Within r²SCAN+rVV10, NaLi3PtO4 (No. 1) is found to have a total energy with respect to the Cm configuration with 58% unlike-atom pairs of 72.65 meV per atom.